Computed values

r²SCAN predicts that Na₄CdSi₂Se₆ (No. 5) has a nearest neighbours (Si–Se) of 2.27 Å, a nearest neighbours (Cd–Se) of 2.81 Å and a nearest neighbours (Na–Se) of 2.90 Å.

r²SCAN gives Ba₂MgPd₃Sn₄ (No. 115) a reflectance (450 nm) of 28 %, a reflectance (550 nm) of 54 %, a reflectance (633 nm) of 61 % and a reflectance (650 nm) of 61 %.